DFT-r2SCAN predicts that In6PAs3Sb2 in P-4m2 has a wavenumber of the lowest-lying optical phonon at the Brillouin zone centre (negative if imaginary) of 34.78 cm⁻¹, an average lattice thermal conductivity at room temperature of 12.24 W m⁻¹ K⁻¹, a lattice thermal conductivity perpendicular to the c axis at room temperature of 13.51 W m⁻¹ K⁻¹, a lattice thermal conductivity κL along c at room temperature of 9.714 W m⁻¹ K⁻¹ and a lattice thermal conductivity (κxx + κyy + κzz)/3 at room temperature with one isotope per element of 12.28 W m⁻¹ K⁻¹. DFT-HSE06 gives the ordered Mg0.5Zn0.5Se (010) surface in Pmn2_1 (terminated by ZnSe over ZnSe, from the bulk band edges) a surface ionization energy of 6.71 eV. DFT-r2SCAN predicts that NbPdB in Cmcm has a Nb-site Vzz of -2.13 ×10²¹ V/m², an asymmetry parameter of the electric field gradient at Nb of 0.47, an absolute value of eQV_zz/h at the niobium nucleus of 16.5 MHz, a highest-frequency Nb NQR line of 2.70 MHz, a Pd-site Vzz of -1.87 ×10²¹ V/m² and an asymmetry parameter of the electric field gradient at Pd of 0.73. DFT-r2SCAN gives the ordered TiGe0.25Si1.75 (001) surface in P-1 (terminated by 2 Ti over 2 Si and GeSi) a shift of the outer Ti atoms toward the vacuum, relative to the slab midplane of -0.22 Å. DFT-r2SCAN predicts that Ti2Pd3Al in Cmmm has a Ti-site Vzz of -1.80 ×10²¹ V/m², an asymmetry parameter of the electric field gradient at Ti of 0.13, an absolute value of eQV_zz/h at the titanium nucleus of 10.7 MHz, a highest-frequency Ti NQR line of 2.29 MHz, an Al-site Vzz of -0.77 ×10²¹ V/m² and an asymmetry parameter of the electric field gradient at Al of 0.24. DFT-r2SCAN predicts that V2Pd9Sb in P4/mmm has a computed band gap of 0.00 eV. r2SCAN+rVV10 predicts that Ba6Te3SeS2 in C2/m has a C46 of 10.8 GPa. r2SCAN+U+rVV10 predicts that Mg2VI6 in P-31m has a hole effective mass in the ab plane of 4.4 m_e and a hole effective mass along the c axis of 8.1 m_e. DFT-r2SCAN predicts that SrP5 in P2_1/m has a C44 of 23.4 GPa, a C55 of 22.6 GPa, a C66 of 24.2 GPa, a C15 of -11.8 GPa, a C25 of -7.5 GPa and a C35 of -11.1 GPa. DFT-r2SCAN predicts that NiFeSe4 in P2_1/c has a vibrational Helmholtz free energy at 50 K of 35 meV atom⁻¹, a vibrational Helmholtz free energy at 100 K of 32 meV atom⁻¹, a vibrational Helmholtz free energy at 200 K of 17 meV atom⁻¹, a vibrational Helmholtz free energy at 298 K of -9 meV atom⁻¹, a vibrational Helmholtz free energy at 600 K of -131 meV atom⁻¹ and a vibrational Helmholtz free energy at 1000 K of -351 meV atom⁻¹. PBEsol+DMFT gives MnNi2P in P4/mmm a largest paramagnetic-state d-shell local moment at long times of 2.879 μ_B and a largest instantaneous d-electron local moment of 3.192 μ_B. DFT-HSE06 gives O_i in Ca5Ga6O14 in Cmc2_1 a (+2/+1) charge transition level above the VBM of 0.62 eV, a (+2/+1) charge transition level below the CBM of 4.29 eV, a (+1/0) charge transition level above the VBM of 1.50 eV, a (+1/0) charge transition level below the CBM of 3.41 eV, a (0/−2) charge transition level above the VBM of 2.68 eV and a (0/−2) charge transition level below the CBM of 2.23 eV. DFT-HSE06 gives CaTi2SnO6 in Amm2 a computed smallest direct gap of 2.87 eV. r2SCAN+rVV10 gives AgGaSnSe4 in I-4 a hole effective mass in the ab plane of 1.1 m_e and a hole effective mass along the c axis of 0.93 m_e. DFT-r2SCAN gives TaNi5Rh2 in Pbam a local magnetic moment on Ta of -0.11 μ_B and a local magnetic moment on Rh of 0.32 μ_B. DFT-r2SCAN gives HfSiC2 in P6_3mc (at 7.5 GPa) a computed lowest direct bandgap of 1.374 eV. DFT-HSE06 predicts that the double perovskite Sr2SmSbO6 (10-1) surface (terminated by O over O and O, from the bulk band edges) (remark: 4f levels left out) has a surface electron affinity of 1.20 eV. DFT-r2SCAN predicts that BaPt2Zn5 in Immm has a Fermi-level density of states g(EF) in the presence of SOC of 0.44 per eV per atom. DFT-r2SCAN gives Nb2Ni2Ir in P4/mbm a bulk modulus B0 of 253 GPa. r2SCAN+rVV10 gives Li (110) on Ti2N (110) a reversible work per unit area to separate the interface into two free surfaces of 2.22 J/m², a work of adhesion Wad (at most 2γ_metal) of 1.10 J/m², a Young contact angle θY of 0 degrees and a film–substrate separation of 1.49 Å. In the lab, AuSn4 (η, Aea2) shows a formation enthalpy of -38.7 kJ/mol, or -0.0802 eV/atom (273 K). r2SCANh gives eta-AuSn4 in Ccce a ΔHf of 0.05 eV per atom. DFT-r2SCAN predicts that Sc3AuN in R-3c has a product of resistivity and electron mean free path along the least favourable axis of 20.4 ×10⁻¹⁶ Ω m². r2SCAN+rVV10 predicts that BaSr3Ir in Pmn2_1 has a barium 5p occupation number per atom of 6.0, an EF-referenced center of mass of the occupied Ba 5p partial DOS of -14.15 eV, an iridium 5d occupation number per atom of 8.9 and an EF-referenced center of mass of the occupied Ir 5d partial DOS of -1.76 eV. DFT-r2SCAN gives TiW7 in Im-3m an imaginary part of the interband dielectric function at 3 eV of 19 and an imaginary part of the interband dielectric function at 5 eV of 19.